r2SCAN+rVV10 predicts that Ta2NbBr2Cl5 (C2/m) has a ρ of 5.58 g/cm3, a ΔE vs. competing phases of 65 meV/atom and a cohesive energy of 4.66 eV per atom.
r²SCAN gives tetragonal Nb4Co8Al3Si (P4/mmm) a ρ of 7.63 g/cm3, a ΔE vs. competing phases of 19 meV/atom, a cohesive energy of 5.39 eV per atom and a density of states at the Fermi energy of 0.13 per eV per atom.
GGA-PBE predicts that tetragonal Nb4NiSi (P4/mcc) has a ρ of 7.88 g/cm3, a ΔE vs. competing phases of 16 meV/atom, a cohesive energy of 6.59 eV per atom and a density of states at the Fermi energy of 0.93 per eV per atom.
r2SCAN+rVV10 predicts that rhombohedral MgSeO3 (R-3) has a ρ of 3.87 g/cm3 and a cohesive energy of 4.41 eV per atom.
r2SCAN+rVV10 gives Tl2Ge2Se5 (C2/c) a ρ of 6.06 g/cm3, a ΔE vs. competing phases of -15 meV/atom and a cohesive energy of 3.33 eV per atom. Experimentally, it has a density of 6 g/cm³ (Tl4Ge4S10 type, X-ray density, X-ray diffraction).
GGA-PBE gives tetragonal BaF2 (P4/nmm) a ρ of 5.16 g/cm3, a ΔE vs. competing phases of 76 meV/atom and a cohesive energy of 5.22 eV per atom. In experiments on BaF2 (Fm-3m), the density is 4.89 g/cm³ (undoped) and the cohesive energy is 5.31 eV per atom (heats of formation).
r2SCAN+rVV10 gives trigonal AgScS2 (P-3m1) a ρ of 4.75 g/cm3, a ΔE vs. competing phases of -15 meV/atom and a cohesive energy of 4.82 eV per atom.
GGA-PBE gives hexagonal Gd3Mg4Ag2 (P-6) a ρ of 5.70 g/cm3, a ΔE vs. competing phases of 30 meV/atom, a cohesive energy of 2.65 eV per atom and a density of states at the Fermi energy of 1.08 per eV per atom.
r²SCAN predicts that CoF3 (R-3c) has a ρ of 4.00 g/cm3 and a cohesive energy of 4.00 eV per atom. As measured, it has a density of 3.88 g/cm³ (hexagonal) and a cohesive energy of 3.77 eV per atom (heats of formation).
r²SCAN gives orthorhombic TcCoAl4 (F222) a ρ of 5.45 g/cm3, a ΔE vs. competing phases of 42 meV/atom and a cohesive energy of 4.69 eV per atom.
PBE+D3 predicts that tetragonal (S4N4)(SF2)4 (I-4) has a ρ of 2.14 g/cm3.
r²SCAN predicts that monoclinic Ca2MgOsO6 (P21/c) has a ρ of 5.67 g/cm3, a ΔE vs. competing phases of -47 meV/atom, a cohesive energy of 5.57 eV per atom and a density of states at the Fermi energy of 0.34 per eV per atom.